DFT results

With BLYP, we obtain for MgZnS2 (#115) an energy of mixing from ZnS and MgS in the F-43m structure of 9.642 meV/atom.